Calculated properties

formula; symmetry; system; theory; result; measured
tetragonal Ir2ScO6; P42/mnm; double counting: following, bands: pbesol, kelvin: 600; PBEsol+DMFT at 600 K, paramagnetic; "paramagnet's gap by DMFT 0.0 eV; mass enhancement by DMFT 1.35; electronic heat capacity coefficient γ by DMFT, per formula unit 14.7 mJ/(mol K²); paramagnet's largest lasting local moment along one axis by DMFT 0.30 μB; largest instantaneous local moment along one axis by DMFT 1.45 μB"; -
Co2Cu3; R-3m; double counting: fixed, bands: r2scan, kelvin: 300; r2SCAN+DMFT at 300 K with a fixed double counting, paramagnetic; "paramagnet's gap by DMFT 0.0 eV; paramagnet's largest lasting local moment along one axis by DMFT 0.42 μB; largest instantaneous local moment along one axis by DMFT 1.53 μB"; -
tetragonal Ti3MnN3; P4/nmm; double counting: following, bands: pbesol, kelvin: 600; PBEsol+DMFT at 600 K, paramagnetic; paramagnet's gap by DMFT 0.0 eV; -
tetragonal Zn2PdCo; P4/mmm; double counting: fixed, bands: r2scan, kelvin: 600; r2SCAN+DMFT at 600 K with a fixed double counting, paramagnetic; "paramagnet's gap by DMFT 0.0 eV; paramagnet's largest lasting local moment along one axis by DMFT 0.50 μB; largest instantaneous local moment along one axis by DMFT 1.35 μB"; -
tetragonal Ti3Ge; I-4; u: 4.1, j: 0.29, double counting: fixed, bands: r2scan, kelvin: 600; r2SCAN+DMFT at 600 K with U = 4.1 eV, J = 0.29 eV and a fixed double counting, paramagnetic; "paramagnet's gap by DMFT 0.0 eV; mass enhancement by DMFT 1.18; electronic heat capacity coefficient γ by DMFT, per formula unit 10.4 mJ/(mol K²); paramagnet's largest lasting local moment along one axis by DMFT 0.11 μB; largest instantaneous local moment along one axis by DMFT 1.55 μB"; -
rhombohedral Cr4CH3; R-3m; double counting: fixed, bands: pbesol, kelvin: 600; PBEsol+DMFT at 600 K with a fixed double counting, paramagnetic; "paramagnet's gap by DMFT 0.0 eV; mass enhancement by DMFT 2.20; electronic heat capacity coefficient γ by DMFT, per formula unit 29.1 mJ/(mol K²); paramagnet's largest lasting local moment along one axis by DMFT 1.42 μB; largest instantaneous local moment along one axis by DMFT 2.57 μB"; -
Nb2VSe8S; P21/m; double counting: fixed, bands: pbesol, kelvin: 600; PBEsol+DMFT at 600 K with a fixed double counting, paramagnetic; "paramagnet's gap by DMFT 0.0 eV; mass enhancement by DMFT 1.80; electronic heat capacity coefficient γ by DMFT, per formula unit 17.1 mJ/(mol K²); paramagnet's largest lasting local moment along one axis by DMFT 0.94 μB; largest instantaneous local moment along one axis by DMFT 1.94 μB"; -
tetragonal Sn5CoNa2; I-42d; double counting: fixed, bands: pbesol, kelvin: 600; PBEsol+DMFT at 600 K with a fixed double counting, paramagnetic; "paramagnet's gap by DMFT 0.0 eV; mass enhancement by DMFT 4.49; electronic heat capacity coefficient γ by DMFT, per formula unit 82.0 mJ/(mol K²); paramagnet's largest lasting local moment along one axis by DMFT 1.08 μB; largest instantaneous local moment along one axis by DMFT 1.52 μB"; -
hexagonal Ir6MnMo; P-6m2; double counting: fixed, bands: r2scan, kelvin: 600; r2SCAN+DMFT at 600 K with a fixed double counting, paramagnetic; "paramagnet's gap by DMFT 0.0 eV; instantaneous local moment by DMFT 2.81 μB"; -
tetragonal NbTi4C4; I4/m; -; PBEsol+DMFT at 600 K with a fixed double counting, paramagnetic; "paramagnet's gap by DMFT 0.0 eV; mass enhancement by DMFT 1.11; electronic heat capacity coefficient γ by DMFT, per formula unit 10.4 mJ/(mol K²); largest instantaneous local moment along one axis by DMFT 1.69 μB; paramagnet's largest lasting local moment along one axis by DMFT 0.10 μB"; -
tetragonal Ba122; -; double counting: fixed, bands: r2scan, kelvin: 600; r2SCAN+DMFT at 600 K with a fixed double counting, paramagnetic; "paramagnet's gap by DMFT 0.0 eV; paramagnet's largest lasting local moment along one axis by DMFT 0.48 μB; largest instantaneous local moment along one axis by DMFT 1.85 μB"; BaFe2As2 (phase not stated): band gap 0 eV (a metal, no gap)
orthorhombic Ni5Mn3; Cmmm; -; r2SCAN+DMFT at 600 K with a fixed double counting, paramagnetic; "paramagnet's gap by DMFT 0.0 eV; largest instantaneous local moment along one axis by DMFT 3.48 μB; paramagnet's largest lasting local moment along one axis by DMFT 3.25 μB"; -